First-principles data

crystal  space group  system  theory  remark  result  measured
InSiAsS glass (atomic ratio In:Si:As:S = 10:13:6:71)  -  -  r2SCAN+rVV10  a learned potential made the glass  material density 2.65 g/cc  -
cubic UV₂  Fd3̄m  +4.5% uniaxial strain along [001]  r²SCAN  -  D_calc 11.58 g/cc; mean NN distance 2.685 Å; d_min(U–first shell) 2.988 Å; longest U–neighbour distance in the first coordination sphere 3.166 Å; ⟨ε_⊥⟩ -1.350 %  -
trigonal ordered Hf₀.₇₅Zr₀.₂₅V₂  P3m1  -  r²SCAN  elastically unstable  D_calc 8.56 g/cc  -
cubic AgBC₄N₄  P4̄3m  -  r²SCAN  -  D_calc 1.95 g/cc; energy relative to competing phases 585 meV/atom; cohesive energy 5.56 eV per atom  density 1.964 g/cm³ (cubic, X-ray density)